When BaSrMg2Si2 (space group P4mm) (absolute temperature 300 K) is calculated with r2SCAN (remark: metallic, and in good metals electrons carry most of the heat; the lattice part leaves out scattering by electrons, so may be too high), the a-axis lattice thermal conductivity of a single 100 nm grain is 2.7 W m⁻¹ K⁻¹, the lattice contribution to the thermal conductivity along b within one grain of size 100 nm is 2.7 W m⁻¹ K⁻¹ and the κL ∥ c (within one 100 nm grain) is 1.4 W m⁻¹ K⁻¹.